DFT results

With r2SCAN+rVV10, we obtain for non-crystalline SiO₂–GeO₂–ZnO–TiO₂ (56 mol% SiO₂, 25 mol% GeO₂, 12 mol% ZnO, 7 mol% TiO₂) (remark: a learned potential made the glass) an average Born dynamical charge of germanium of 3.24 e, an average Born dynamical charge of oxygen of -1.67 e, an average Born dynamical charge of silicon of 3.28 e, an average Born dynamical charge of titanium of 3.69 e and an average Born dynamical charge of zinc of 1.91 e.

Calculations on amorphous Sb57Se43 with r2SCAN+rVV10 (remark: a learned potential made the glass) yield an average Born dynamical charge of antimony of 1.91 e and an average Born dynamical charge of selenium of -2.54 e.

Calculations on non-crystalline Hf₀.₅₉Zr₀.₄₁O₁.₂₉N₀.₄₈ with r2SCAN+rVV10 (remark: a learned potential made the glass) yield an average Born dynamical charge of hafnium of 4.98 e, an average Born dynamical charge of nitrogen of -3.29 e, an average Born dynamical charge of oxygen of -2.67 e and an average Born dynamical charge of zirconium of 5.04 e.

Calculations on non-crystalline Bi₂O₃–WO₃–Nb₂O₅–Ta₂O₅ (49.2 mol% Bi₂O₃, 30.5 mol% WO₃, 10.2 mol% Nb₂O₅, 10.2 mol% Ta₂O₅) with r2SCAN+rVV10 (remark: a learned potential made the glass) yield an average Born dynamical charge of bismuth of 4.31 e, an average Born dynamical charge of niobium of 5.68 e, an average Born dynamical charge of oxygen of -2.44 e, an average Born dynamical charge of tantalum of 6.02 e and an average Born dynamical charge of tungsten of 5.45 e.

With r2SCAN+rVV10, we obtain for non-crystalline Si₀.₈B₀.₂O₁.₁₈N₀.₄₈ (remark: a learned potential made the glass) an average Born dynamical charge of boron of 2.06 e, an average Born dynamical charge of nitrogen of -2.02 e, an average Born dynamical charge of oxygen of -1.71 e and an average Born dynamical charge of silicon of 3.23 e.

Calculations on non-crystalline Ta₂O₅–SiO₂ (56.2 mol% Ta₂O₅, 43.8 mol% SiO₂) with r2SCAN+rVV10 (remark: a learned potential made the glass) yield an average Born dynamical charge of oxygen of -2.25 e, an average Born dynamical charge of silicon of 3.92 e and an average Born dynamical charge of tantalum of 5.82 e.